Computed values

Calculations on triclinic ZnSO2 in P-1, #2 with PET-MAD yield a rise of pressure for each kelvin at fixed volume and 300 K by a learned potential of 0.74 MPa/K.